{"formula": "Cu3ScO6", "sg": "Ia-3", "xc": "r2SCAN+U", "cell volume per atom [Å3/atom]": 12.2}
{"formula": "ScAlTeO6", "sg": "P-31c", "xc": "r²SCAN", "ε_inf": 3.81, "ε0 − ε∞": 9.56, "refractive index n": 1.95, "double refraction": 0.046, "electronic zero-frequency reflectivity R(0)": 0.104, "electronic part of the polarisability (αel) [Å³ per formula unit]": 11.2}
{"formula": "Y₈Sn₃SbTe₄", "sg": "R-3m", "xc": "r2SCAN+rVV10", "EFG tensor eigenvalue Vzz for Sn [×10²¹ V/m²]": 1.15, "asymmetry parameter of the electric field gradient at Sn": 0.28, "EFG tensor eigenvalue Vzz for Sb [×10²¹ V/m²]": 2.16, "asymmetry parameter of the electric field gradient at Sb": 0.00, "magnitude of the Sb quadrupole coupling constant [MHz]": 28.3, "highest nuclear quadrupole resonance frequency of antimony [MHz]": 8.49}
{"formula": "SmNi4Sb2", "sg": "I4/mcm", "xc": "a learned potential, on a structure that the potential relaxed and DFT didn't", "volume of the MLFF-optimized structure without DFT optimization [Å3/atom]": 16.08, "energy of formation ΔEf from a machine-learned interatomic potential at the geometry optimized with that potential rather than DFT [eV atom⁻¹]": -0.532, "ΔE_MLIP vs. competing phases (MLIP-relaxed, not DFT-relaxed) [meV/atom]": 26}
{"formula": "CsAlF₄ (cesium tetrafluoroaluminate)", "sg": "P-62m", "xc": "r²SCAN", "peak electromechanical coupling k² of the shear thickness mode [%]": 0.3, "largest thin-film piezoelectric coefficient e31,f [C/m2]": 0.08, "largest energy harvesting figure of merit e31,f²/ε [GPa]": 0.11}
{"formula": "PdTe₂ (palladium ditelluride)", "sg": "Pnnm", "xc": "r2SCAN+rVV10", "average net Bader charge per Pd atom [e]": -0.15, "average net Bader charge per Te atom [e]": 0.08}
{"formula": "CoS (cobalt(II) sulfide)", "sg": "P6₃/mmc", "case": "constrained to the TaS lattice", "xc": "r²SCAN", "lowest optical phonon frequency at Γ (imaginary shown as negative) [cm-1]": -189.3}
{"formula": "Na₄CdGe₂Se₆", "sg": "C2", "xc": "r²SCAN", "me* (DOS) [m_e]": 1.4, "CB effective density of states at 300 K [per cm³]": 4.1e+19, "energy separation to the next conduction band [eV]": 0.73, "effective hole mass [m_e]": 2.6, "hole DOS mass mdh [m_e]": 4.2, "effective DOS Nv (T = 300 K) [per cm³]": 2.2e+20}
{"formula": "Sc2HfRh3", "sg": "Cmmm", "xc": "r²SCAN", "L* (CIELAB colour)": 69, "CIE 1976 a* coordinate": 8, "b*": 11, "chroma C*": 13}
{"formula": "Ti₂SiP₃", "sg": "P-4m2", "xc": "r²SCAN", "density of states at the Fermi level [per eV per atom]": 0.26}
{"formula": "Sr4MgFe2O6S2", "sg": "P-4m2", "case": "at 600 K", "xc": "r²SCAN", "phonon frequency below which 50% of the heat is carried for a grain size of 100 nm [cm-1]": 85, "phonon frequency below which 90% of the heat is carried for a grain size of 100 nm [cm-1]": 350}
{"formula": "Sr₄Rh₂TiO₉", "sg": "P321", "xc": "r²SCAN", "me* (DOS) [m_e]": 8.3, "CB effective density of states at 300 K [per cm³]": 6e+20, "energy separation to the next conduction band [eV]": 0.00, "effective hole mass [m_e]": 4.0, "hole DOS mass mdh [m_e]": 6.4, "effective DOS Nv (T = 300 K) [per cm³]": 4.1e+20}
{"formula": "o-hafnia", "sg": "Pca2₁", "case": "Mg substituting for Hf complexed with La substituting for Hf", "xc": "HSE", "remark": "the host may rearrange around La_Hf–Mg_Hf(+2); the host may rearrange around La_Hf(+1); the host may rearrange around Mg_Hf(+1)", "binding energy for La_Hf• + Mg_Hf• -> (La_Hf–Mg_Hf)•• (energy cost of separating the pair) [eV]": 0.83}
{"formula": "ScMo5", "sg": "C2/m", "xc": "r²SCAN", "interband imaginary permittivity ε″ at 3 eV": 24, "interband imaginary permittivity ε″ at 5 eV": 16}
{"formula": "Rb₂ZnTe₂", "sg": "Ibam", "xc": "HSE", "calculated VBM–CBM gap [eV]": 3.00}
{"formula": "KTaN₂", "sg": "I-42d", "xc": "r2SCAN shifted to the HSE06 gap", "refractive index at 589 nm (E ⊥ c)": 2.34, "nc(589 nm)": 2.37}